First-principles data

| Compound | Symmetry | System | Method | Result |
|---|---|---|---|---|
| CdGaF5 | C2/c, monoclinic | carriers: electrons | hybrid DFT (HSE06) | electron mass in HSE06, in the lightest direction 0.45 mₑ; electron mass in HSE06, in the heaviest direction 0.47 mₑ; assured density-of-states mass of the electrons in HSE06 0.46 mₑ; complexity factor of the electrons in HSE06 1; assured complexity factor of the electrons in HSE06 1; least vertical distance from the electrons' band to the next, near its edge, in HSE06, up to 5 eV 3.31 eV |
| X2-Y2SiO5 | C2/c | carriers: electrons | hybrid DFT (HSE06) | electron mass in HSE06, in the lightest direction 0.55 mₑ; electron mass in HSE06, in the heaviest direction 0.61 mₑ; assured density-of-states mass of the electrons in HSE06 0.56 mₑ; complexity factor of the electrons in HSE06 1; assured complexity factor of the electrons in HSE06 1; least vertical distance from the electrons' band to the next, near its edge, in HSE06 0.44 eV |